DFT results

formula	symmetry	case	functional	remark	result
KCaFeBr5	C2/c, monoclinic	-	r2SCAN+U+rVV10	-	mean Fe spin magnetic moment including the spin polarization it induces 4 μ_B
CaMgCu	P4/nmm, tetragonal	-	PBEsol	-	lowest optical phonon frequency at Γ (imaginary shown as negative) 98.88 cm⁻¹; phonon contribution to the basal-plane electrical resistivity at room temperature 7.463 uOhm cm; phonon-induced electrical resistivity in the c direction at room temperature 14.50 uOhm cm; EPC constant λ 0.244; electronic MFP λe (T = 300 K) 13.77 nm
Au4AgSn3	Pmm2, orthorhombic	-	optB88-vdW	doubtful: it relaxed to a cell whose proportions differ from the given one's by over 8%	density of states within about 0.2 eV of the Fermi energy 0.379 states/eV per atom
Sr3Fe2O5(011) slab	Immm, orthorhombic	terminated by a half layer of O, with Fe, O and Sr beneath	r2SCAN+U	-	local moment on the iron atoms nearest the surface 3.17 μ_B